With DFT (LDA), we obtain for LuSrBaAsO6 (space group F-43m) a conventional cell volume (40 atoms) of 507.5 Å³.